We ran r2SCAN with spin-orbit coupling on CuInTe$_2$ (copper indium telluride) (space group I$\bar{4}$2d) and found that its energy separation between the valence-band maximum and the split-off band in r2SCAN is 0.521 eV, its VBM spin splitting (r2SCAN) is 0.000 meV, its r2SCAN Rashba coefficient α$_R$ at the valence band maximum is 0.18 eV Å, its r²SCAN spin-splitting energy ΔE at the CBM is 0.000 meV and its Rashba coupling strength α$_R$ at the bottom of the conduction band in r2SCAN is 0.25 eV Å.